Computed values

indium gallium phosphide (In3GaP4) (P-43m, No. 215) was studied in DFT-r2SCAN, where its electron-phonon coupling λ with 0.1 holes per atom in r2SCAN equals 0.26, its logarithmic mean energy of the phonons that couple with 0.1 holes per atom in r2SCAN equals 16.1 meV, its superconducting temperature by anisotropic theory with 0.1 holes per atom in r2SCAN equals 0.0 K and its superconducting temperature with 0.1 holes per atom in r2SCAN equals 0.0 K.